DFT results

[MACE-MPA-0 (machine-learned potential)] NiAu3 (P4/mmm), -4.5% biaxial strain in (001), no Poisson relaxation: lowest optical-branch frequency at the BZ center (negative for an imaginary mode) = 76.45 cm-1
[DFT (PBEsol)] MoAg (P2_1/m): lowest optical-branch frequency at the BZ center (negative for an imaginary mode) = 98.14 cm-1, λep = 0.369, electron mean free path λ (300 K) = 7.515 nm